Simulation summary

compound  space group  method  unit cell volume (hexagonal axes, Z = 3) [Å³]
magnesium hafnium nitride MgHfN₂  #166  r²SCAN  134.2